Calculated properties

AlGaAs₂(001) [zincblende (100)]/orthorhombic perovskite BaTiO₃(100) interface, lattice match 2 by r²SCAN+rVV10 → W_sep 1.32 J m-2, shortest nearest-neighbor distance across the interface 1.87 Å, interface dipole 0.286 eV
Cu₃Au(111)/TaN-terminated Ta₂N(−12−11) by r²SCAN+rVV10 → W_sep 3.14 J m-2, work of adhesion (limited to the metal's work of cohesion) 3.14 J m-2, contact angle 21.8 deg, interface spacing 2.14 Å
Pt(111)/AlF₃(11−20) by r²SCAN+rVV10 (remark: this method failed a lab check: a work of adhesion's change between two substrates) → W_sep 0.280 J m-2, work of adhesion (limited to the metal's work of cohesion) 0.283 J m-2, contact angle 150 deg
LaOF(100)/SiGe(110) interface by r²SCAN+rVV10 → W_sep 1.76 J m-2, shortest nearest-neighbor distance across the interface 1.72 Å, interface dipole -3.53 eV